Ba2AgAl (R3m) by DFT (PBEsol) => bulk modulus 13 GPa